DFT results

Sr2AuGa5 (Cmcm); r²SCAN; mean Bader charge (Sr): 1.37 e; mean Bader charge (Au): -1.24 e; mean Bader charge (Ga): -0.30 e